Simulation summary

PET-OMat-S (machine-learned potential) gives tetragonal AlInCdSe4 in I-4 a unit cell volume of 405.2 Å³, a number of atoms in the cell of 14 and a volume per atom of 28.94 Å³.

r²SCAN+U+rVV10 predicts that rhombohedral CoCO3 in R-3c has a unit cell volume (hexagonal axes, 30 atoms) of 277.5 Å³.

GGA-PBE gives tetragonal SnZnAu2S4 in I-42m a unit cell volume of 380.3 Å³ and a number of atoms in the cell of 16.

MACE-MPA-0 (machine-learned potential) predicts that rhombohedral ScIn3O6 in R32 has a unit cell volume (hexagonal axes, Z = 6) of 776.5 Å³.

revPBE predicts that hexagonal MoMg2N2F in P-6m2 has a unit cell volume of 71.19 Å³ and a number of formula units Z of 1.

r²SCAN predicts that tetragonal RhAcSi in P4/nmm has a unit cell volume of 149.8 Å³ and a number of formula units Z of 2.

r²SCAN predicts that tetragonal Pt2PdZr in P4/mmm has a unit cell volume (Z = 1) of 64.88 Å³.

PET-OMAD-S+D3(BJ) (machine-learned potential) predicts that β-quartz GeO2 has a unit cell volume of 146.2 Å³ and a number of atoms in the cell of 9.

optPBE-vdW predicts that rhombohedral K2H6GeO6 in R-3 has a unit cell volume (hexagonal axes) of 452.2 Å³ and a number of formula units Z of 3.

PET-OMAD-S (machine-learned potential) predicts that cubic CrV3 in Fm-3m has a unit cell volume (16 atoms) of 198.1 Å³.

r²SCAN gives orthorhombic CoP in Pnma a unit cell volume (Z = 4) of 90.40 Å³.

HISS gives tetragonal CuNiTaSi2 in I-4m2 a unit cell volume (10 atoms) of 127.7 Å³ and a volume per atom of 12.77 Å³.

PBE+U gives orthorhombic CuGd2KS4 in Cmcm a unit cell volume (Z = 4) of 759.4 Å³.

r²SCAN gives tetragonal TlBe2Pd5 in P4/mmm a unit cell volume of 111.0 Å³ and a number of atoms in the cell of 8.

HSE predicts that NaOsSiO5 in C2/c has a unit cell volume of 370.2 Å³ and a number of formula units Z of 4.

r²SCAN+U gives monoclinic FeOF in P2/m a unit cell volume (30 atoms) of 327.9 Å³ and a volume per atom of 10.93 Å³.

r²SCAN gives orthorhombic IrLu5LaSe2 in Amm2 a unit cell volume of 433.8 Å³ and a number of atoms in the cell of 18.

r²SCAN gives orthorhombic Co2CaO4 in Cmcm a unit cell volume of 264.0 Å³ and a number of formula units Z of 4.

r²SCAN+rVV10 gives LaSbS3 in P21/c a unit cell volume (20 atoms) of 513.8 Å³.

r²SCAN gives In3B4 in C2/m a unit cell volume of 2438 Å³ and a number of atoms in the cell of 154.

r²SCAN gives Sc5Hf2Ta3Os10 in R-3m a unit cell volume (hexagonal axes, 60 atoms) of 979.2 Å³.

PET-OMat-S (machine-learned potential) predicts that Hf3IrPdIn3 in P-6 has a unit cell volume of 162.5 Å³ and a number of atoms in the cell of 8.

PET-OMAD-S (machine-learned potential) gives monoclinic Zn3Mg3Hg2Cd2Se10 in Pm a unit cell volume of 517.8 Å³ and a number of formula units Z of 1.

GGA-PBEsol gives tetragonal ordered In0.25Al0.75P in P-4m2 a unit cell volume of 172.7 Å³ and a number of atoms in the cell of 8.

SevenNet-0+D3(BJ) (machine-learned potential) predicts that monoclinic AgLa3O6 in P2/m has a unit cell volume of 154.0 Å³, a number of formula units Z of 1 and a volume per atom of 15.40 Å³.

optB86b-vdW gives tetragonal ordered Mg0.25Zn0.75Ni in P4/mmm a unit cell volume (8 atoms) of 97.50 Å³.

r²SCAN predicts that KPtTl in Pnma has a unit cell volume (Z = 4) of 313.2 Å³.

r²SCAN gives trigonal In2Ag2Cu in P-3m1 a unit cell volume of 98.45 Å³ and a number of formula units Z of 1.

r²SCAN+rVV10 gives orthorhombic SnCu2Tl2S4 in Ibam a unit cell volume of 807.1 Å³ and a number of atoms in the cell of 36.

r²SCAN predicts that α-TeO2 has a unit cell volume of 180.7 Å³ and a number of atoms in the cell of 12.

r²SCAN+rVV10 gives orthorhombic ordered Hf0.5Zr0.5 in Pmma a unit cell volume (4 atoms) of 90.68 Å³.

r²SCAN predicts that rock-salt LiBr has a unit cell volume (8 atoms) of 164.6 Å³.